compound  space group  case  measured  theory  remark  result
CeSbOSe2  P2_1/m  -  -  DFT (r2SCAN)  -  energy above hull 0.0 meV/atom; cohesive energy 4.72 eV/atom; states at Fermi level 0.62 per eV per atom; unenhanced Sommerfeld coefficient 7.35 mJ/(mol K²); density 6.06 g/cm³; formation energy with spin-orbit coupling -1.834 eV/atom
AlSc3Ag3S8  R-3m  -  -  DFT (r2SCAN)  -  energy above hull 89 meV/atom; cohesive energy 4.48 eV/atom; states at Fermi level 0.31 per eV per atom; unenhanced Sommerfeld coefficient 10.9 mJ/(mol K²); density 4.14 g/cm³
GaInZnTeSe3  P1  -  -  r2SCAN+rVV10  -  isochoric heat capacity (50 K) 67.2 J/(mol K); isochoric heat capacity (100 K) 121.8 J/(mol K); isochoric heat capacity (200 K) 157.5 J/(mol K); isochoric heat capacity (298 K) 166.6 J/(mol K); isochoric heat capacity (600 K) 172.2 J/(mol K); isochoric heat capacity (1000 K) 173.6 J/(mol K)
Ga5CuFeBa  C2/m  -  -  PBEsol+DMFT  -  electronic heat capacity coefficient γ 20.832 mJ/(mol K²)
3R-Nb2CS2  -  +1.6% uniaxial strain along [11-20]  -  PBEsol+DMFT  -  electronic heat capacity coefficient γ 4.200 mJ/(mol K²)
BiInO3  R-3  -  -  DFT (r2SCAN)  -  vibrational entropy (50 K) 14.0 J/(mol K); vibrational entropy (100 K) 40.5 J/(mol K); vibrational entropy (200 K) 90.0 J/(mol K); vibrational entropy (298 K) 129.5 J/(mol K); vibrational entropy (600 K) 209.0 J/(mol K); vibrational entropy (1000 K) 270.5 J/(mol K)
Ni5Pr2B4  C2/m  -  -  DFT (r2SCAN)  -  energy above hull 0.0 meV/atom; states at Fermi level 0.47 per eV per atom; unenhanced Sommerfeld coefficient 12.1 mJ/(mol K²); density 7.49 g/cm³
Ni7Mn2Y3  R-3m  -  -  DFT (r2SCAN)  -  energy above hull 0.0 meV/atom; cohesive energy 4.63 eV/atom; states at Fermi level 0.55 per eV per atom; unenhanced Sommerfeld coefficient 15.5 mJ/(mol K²); density 7.31 g/cm³
RhFe3Ti4  P4/mmm  -  -  DFT (r2SCAN)  -  energy above hull 4 meV/atom; cohesive energy 5.16 eV/atom; states at Fermi level 0.44 per eV per atom; unenhanced Sommerfeld coefficient 8.32 mJ/(mol K²); density 7.07 g/cm³
AuAgSr2O4  C2/m  -  -  DFT (r2SCAN)  -  vibrational entropy (50 K) 27.2 J/(mol K); vibrational entropy (100 K) 76.8 J/(mol K); vibrational entropy (200 K) 160.8 J/(mol K); vibrational entropy (298 K) 224.8 J/(mol K); vibrational entropy (600 K) 352.8 J/(mol K); vibrational entropy (1000 K) 452.0 J/(mol K)
Ir3MnRb2O12  R-3m  -  -  DFT (r2SCAN)  -  energy above hull 33 meV/atom; cohesive energy 4.51 eV/atom; states at Fermi level 0.46 per eV per atom; unenhanced Sommerfeld coefficient 19.6 mJ/(mol K²); density 6.62 g/cm³; formation energy with spin-orbit coupling -1.180 eV/atom
tetragonal BaO2  I4/mmm  -  standard entropy 93.1 J/(mol K) (298 K)  r2SCAN, harmonic  -  ratio of the lowest phonon gap's upper edge to its lower (1 if there is no gap) by r2SCAN 2.56; zero-point energy by r2SCAN 46.6 meV per atom; vibrational entropy at 298 K by r2SCAN 89.4 J/(mol K)
CoGaGe  P4/nmm  -1.2% biaxial strain in the (001) plane  -  PBEsol+DMFT  -  electronic heat capacity coefficient γ 5.022 mJ/(mol K²)
SnAsTe3  P21/m  -  -  r2SCAN+rVV10  -  energy above hull 36 meV/atom; cohesive energy 2.89 eV/atom; states at Fermi level 0.38 per eV per atom; unenhanced Sommerfeld coefficient 4.50 mJ/(mol K²); density 6.14 g/cm³; formation energy with spin-orbit coupling -0.081 eV/atom
Ga4MoTi3  Pmn2_1  -  -  DFT (r2SCAN)  -  energy above hull 66 meV/atom; cohesive energy 4.29 eV/atom; states at Fermi level 0.55 per eV per atom; unenhanced Sommerfeld coefficient 10.40 mJ/(mol K²); density 7.01 g/cm³
PtRhF6  P-1  -  -  DFT (r2SCAN)  -  vibrational entropy (50 K) 14.4 J/(mol K); vibrational entropy (100 K) 50.4 J/(mol K); vibrational entropy (200 K) 123.2 J/(mol K); vibrational entropy (298 K) 182.4 J/(mol K); vibrational entropy (600 K) 307.2 J/(mol K); vibrational entropy (1000 K) 405.6 J/(mol K)
ZrRhPdZn  F-43m  -  -  DFT (r2SCAN)  -  energy above hull 56 meV/atom; cohesive energy 4.89 eV/atom; states at Fermi level 0.63 per eV per atom; unenhanced Sommerfeld coefficient 5.92 mJ/(mol K²); density 9.60 g/cm³
TaRu  P4/mmm  -  -  PBEsol+DMFT  -  electronic heat capacity coefficient γ 4.986 mJ/(mol K²)
NiAl2GeO6  R3  -  -  r2SCAN+U  -  isochoric heat capacity (50 K) 8 J/(mol K); isochoric heat capacity (100 K) 41 J/(mol K); isochoric heat capacity (200 K) 119 J/(mol K); isochoric heat capacity (298 K) 169 J/(mol K); isochoric heat capacity (600 K) 224 J/(mol K); isochoric heat capacity (1000 K) 240 J/(mol K)
glassy Ge–Sb–Te (36 at.% Ge, 32 at.% Sb and 32 at.% Te)  -  -  -  r2SCAN+rVV10  a learned potential made the glass  vibrational entropy at 300 K 5.40 k_B per atom; zero-point energy 21.7 meV/atom
SnPd3NiAg  R3m  -  -  PBEsol+DMFT  -  electronic heat capacity coefficient γ 22.626 mJ/(mol K²)
L11 CuNi  -  -  -  DFT (r2SCAN)  -  energy above hull 39 meV/atom; cohesive energy 4.23 eV/atom; states at Fermi level 0.58 per eV per atom; unenhanced Sommerfeld coefficient 2.72 mJ/(mol K²); density 9.33 g/cm³
Nb5TiC4  C2/m  -  -  DFT (r2SCAN)  -  energy above hull 46 meV/atom; cohesive energy 7.39 eV/atom; states at Fermi level 0.38 per eV per atom; unenhanced Sommerfeld coefficient 9.0 mJ/(mol K²); density 7.24 g/cm³
CsCl-type AlRu  -  -  -  PBEsol+DMFT  -  electronic heat capacity coefficient γ 4.538 mJ/(mol K²)